Calculated properties

r2SCAN shifted to the HSE06 gap gives SrCu4S3 (Cmcm) a refractive index na at 589 nm of 3.23, a nb(589 nm) of 3.17 and a refractive index along the c axis at 589 nm of 3.01.

r2SCAN+rVV10 shifted to the HSE06 gap predicts that monoclinic Rb₃Bi₂ScS₆ (No. 12) has a refractive index at 589 nm normal to the ab plane of 2.56, a refractive index na at 589 nm of 2.98 and a nb(589 nm) of 2.98.

r2SCAN shifted to the HSE06 gap + spin-orbit coupling gives triclinic C₁₀H₁₀Br₆N₂O₂U (No. 2) an index of refraction at 26° to the a-axis for a wavelength of 589 nm of 1.69, an index of refraction at 589 nm along a principal axis tilted 47° from b of 1.85 and an index of refraction at 589 nm along a principal axis tilted 44° from b of 2.00.

r2SCAN+rVV10 shifted to the HSE06 gap predicts that orthorhombic Cs₂PtVS₄ (No. 70) has a refractive index na at 589 nm of 3.24, a nb(589 nm) of 2.53 and a refractive index along the c axis at 589 nm of 2.28.